compound & symmetry & system & method & remark & result \\
\hline
Ag2InGaTe2Se2 & C2 & (11-1) surface, Ag termination above Se, from the bulk band edges & r²SCAN+rVV10 & - & surface ionisation energy 5.35 eV \\
C9H11Cu2N15 & P-1 & - & r²SCAN+rVV10 & - & distance between the nearest nitrogen and hydrogen atoms 1.02 Å; distance between the nearest carbon and hydrogen atoms 1.07 Å; distance between nearest nitrogen atoms 1.14 Å; distance between the nearest carbon and nitrogen atoms 1.33 Å; distance between the nearest copper and nitrogen atoms 1.95 Å \\
ferroelectric orthorhombic HfO2 & - & Ti_Hf-H_i complex & hybrid DFT (HSE06) & - & triple acceptor level (-3/-2) above Ev 5.23 eV; triple acceptor level (-3/-2) below Ec 0.85 eV \\
SrSc(PO4)2 & C2/m & - & DFT (r2SCAN) & - & spin splitting between the valence band edges 0.04 eV; width of the fully spin-polarized energy window above the CBM 4.05 eV \\
Na4La3CeS8 & R-3m & - & r²SCAN+rVV10 & - & magnetic moment 0.06 μ_B/atom \\
Sr2Pd3PtGe4 & P-4m2 & - & DFT (r2SCAN) & - & principal EFG component Vzz at the Sr site 0.75 ×10²¹ V/m²; Sr-site field-gradient asymmetry parameter 0.92; magnitude of e²qQ/h at the Sr site 5.56 MHz; highest ν_NQR(Sr) 0.861 MHz \\
Ca3Al2O6 & I4/mmm & N_O defect, Wyckoff position 4e (0, 0, 0.3), at the chemical potential limit most favorable to the defect & r²SCAN with HSE06 band edges & - & formation energy in the +1 charge state with the Fermi level at the valence band maximum 2.45 eV; formation energy in the 0 charge state with the Fermi level at the valence band maximum 2.46 eV; formation energy in the -1 charge state with the Fermi level at the valence band maximum 3.87 eV \\
VMn2Fe & F-43m & - & DFT (r2SCAN) & - & relative change in magnetic moment per unit volumetric strain, (dM/M)/(dV/V) 0.97; bulk modulus under hydrostatic loading 79.6 GPa \\
Mg2ZnN2 & I4/mmm & under 4 GPa & DFT (r2SCAN) & - & dilatation ΔV/V -3.065 % \\
CdSbS2Br & C2/m & - & DFT (r2SCAN) & - & εs 34.4 \\
BaAu2 & P6/mmm & - & DFT (r2SCAN) & doubtful & average band velocity magnitude at EF 6.617 10⁵ m/s \\
BaSrZn2In2 & P-3m1 & - & HSE12 & - & C33 49.84 GPa; C44 19.66 GPa; Poisson's ratio from the Hill-averaged bulk and shear moduli 0.214; polycrystalline longitudinal elastic wave velocity vl 3.507 km s⁻¹; speed of sound (shear waves, polycrystal) 2.114 km s⁻¹; θD^el 225.6 K \\